Calculated properties

* N1 Se1 Ta1 (#14): SevenNet-0 (machine-learned potential) (remark: doubtful: it relaxed to a cell whose proportions differ from the given one's by over 8%) volume of the unit cell (12 atoms) 174.4 Å³
* Ga2 N1 Sb1 (#156): r2SCAN unit cell volume (16 atoms) 303.7 Å³
* Co9 Ta2 Ti1 (#160): EAM (force field) conventional cell volume (hexagonal axes, 36 atoms) 446.4 Å³
* Pb1 Si3 (#12): PET-OMAD-S (machine-learned potential) volume of the conventional unit cell (Z = 4) 385.9 Å³
* Cu10 Ge3 (#173): r2SCAN unit cell volume (26 atoms) 325.5 Å³
* B2 Co2 Mn1 Ni1 (#42): r2SCAN cell volume V (24 atoms) 215.9 Å³
* Ca1 Mg1 S1 Se1 (#38): PBEsol unit cell volume (16 atoms) 373.7 Å³
* Pb1 Se1 Sn4 Te4 (#160): HSE12 cell volume (hexagonal axes) 960.6 Å³, number of formula units Z 3
* C4 Nb3 W1 (#42): PBEsol cell volume V 353.7 Å³, number of formula units Z 4
* AgZn2GaSe4 (I-42m): r2SCAN+rVV10 volume of the conventional unit cell 374.7 Å³, number of atoms in the cell 16
* Br6 Cs2 Os1 (#225): MACE-MPA-0 (machine-learned potential) unit cell volume 1347 Å³, number of atoms in the cell 36
* MoNb2W3 (P4/mmm): SCAN+rVV10 cell volume (6 atoms) 97.13 Å³, volume per atom 16.19 Å³